Computed values

* orthorhombic HfSrO₃ (Pnma), electrons as charge carriers: r²SCAN + spin-orbit coupling Seebeck coefficient at 600 K (doping 1e+18 per cm³) -611 μV/K, Seebeck coefficient at 600 K (doping 1e+19 per cm³) -414 μV/K, Seebeck coefficient at 600 K (doping 1e+20 per cm³) -228 μV/K, Seebeck coefficient at 600 K (doping 1e+21 per cm³) -93 μV/K